DFT results

GGA-PBEsol gives lanthanum tetraboride (P4/mbm) a unit cell volume (Z = 4) of 219.0 Å³. PET-OMAD-S (machine-learned potential) gives intermetallic Ru2InPb3 (Fmmm) a cell volume V (Z = 4) of 547.1 Å³. LDA predicts that AlBNP (P-6m2) has a cell volume V (Z = 1) of 56.10 Å³. PET-OMAD-S (machine-learned potential) gives intermetallic IrZnCuGa (F-43m) a conventional cell volume (Z = 4) of 211.8 Å³. SG4 predicts that V2CO (I41/amd) has a unit cell volume of 143.2 Å³ and a number of atoms in the cell of 16. GGA-PBE predicts that intermetallic Ni4AgZn5 (P4/mmm) has a unit cell volume of 128.7 Å³ and a number of atoms in the cell of 10. r²SCAN gives nickel monophosphide (Cmcm) a cell volume (8 atoms) of 105.8 Å³ and a volume per atom of 13.22 Å³. vdW-DF-cx gives WPt2 (Immm) a conventional cell volume of 90.51 Å³, a number of formula units Z of 2 and a volume per atom of 15.09 Å³. r²SCAN gives MgCu2SiTe4 (Amm2) a volume of the unit cell of 448.7 Å³ and a number of atoms in the cell of 16. HISS predicts that MnFeGa2 (P4/mmm) (remark: doubtful: it relaxed to a cell whose proportions differ from the given one's by over 8%) has a cell volume V of 58.92 Å³, a number of atoms in the cell of 4 and a volume per atom of 14.73 Å³. GGA-PBEsol predicts that molybdenum aluminum silicide (Mo6AlSi) (Pm-3) has a conventional cell volume of 116.9 Å³ and a number of formula units Z of 1. MACE-MPA-0 (machine-learned potential) predicts that beryllium zinc selenide (Be3ZnSe4) (P-43m) has a volume of the conventional unit cell (8 atoms) of 152.3 Å³. rigid-ion Morse (force field) predicts that titanium tin oxide (Ti2Sn3O10) (P4_2/mnm) has a unit cell volume (Z = 2) of 340.3 Å³ and a volume per atom of 11.34 Å³. r²SCAN+rVV10 gives KNaCeSe3 (P21/m) a volume of the unit cell of 340.4 Å³ and a number of atoms in the cell of 12. MACE-MPA-0 (machine-learned potential) gives barium cadmium oxide (BaCd3O4) (Pm-3m) a conventional cell volume of 126.8 Å³ and a number of atoms in the cell of 8. PET-MAD-S 1.6 (machine-learned potential) predicts that francium palladium hydride (Fr2PdH4) (I4/mmm) has a volume of the unit cell (Z = 2) of 380.5 Å³ and a volume per atom of 27.18 Å³. HSE gives intermetallic Ta3WMo2 (P4/mmm) a unit cell volume of 99.65 Å³ and a number of formula units Z of 1. GGA-PBEsol gives strontium gallium oxide (Sr3Ga2O6) (I4/mmm) a unit cell volume (22 atoms) of 297.6 Å³. revTPSS gives Ti3GeC2 (P63/mmc) a unit-cell volume (Z = 2) of 145.6 Å³. GGA-PBEsol predicts that HfCrCSi (R3m) has a unit cell volume (hexagonal axes, Z = 3) of 154.1 Å³. r²SCAN predicts that barium calcium zinc oxide (BaCa2ZnO4) (Cmcm) has a cell volume of 475.8 Å³ and a number of atoms in the cell of 32. r²SCAN gives rock-salt yttrium monoselenide a unit-cell volume (Z = 4) of 191.0 Å³. HSE predicts that intermetallic SrMgBi2 (I4/mmm) has a volume of the conventional unit cell (Z = 4) of 511.7 Å³ and a volume per atom of 31.98 Å³. TM gives FeCoAs (P-62m) a unit cell volume of 106.8 Å³ and a number of formula units Z of 3. HSE06+D3(BJ) predicts that InHS (P-1) has a unit-cell volume (Z = 2) of 128.3 Å³. GGA-PBEsol predicts that intermetallic Ag3Ru4 (R-3m) has a unit cell volume (hexagonal axes, Z = 3) of 310.1 Å³. GGA-PBEsol gives CsKI2O6 (Pm) a unit cell volume of 182.8 Å³ and a number of formula units Z of 1. GGA-PBEsol gives gallium aluminum nitride (GaAl2N3) (Cc) a cell volume V (24 atoms) of 258.4 Å³. HSE predicts that intermetallic FeCo2Rh (I4/mmm) (remark: doubtful) has a volume of the unit cell of 102.4 Å³, a number of atoms in the cell of 8 and a volume per atom of 12.80 Å³. MACE-MPA-0 (machine-learned potential) predicts that LaYH2O4 (Pm) has a unit cell volume (8 atoms) of 99.99 Å³. MACE-MPA-0 (machine-learned potential) predicts that intermetallic RuPt2AgAl4 (R-3m) has a volume of the unit cell (hexagonal axes) of 351.0 Å³ and a number of atoms in the cell of 24. rev-vdW-DF2 predicts that NaBaCaAgBr6 (R3) has a unit-cell volume (hexagonal axes) of 993.0 Å³ and a number of formula units Z of 3.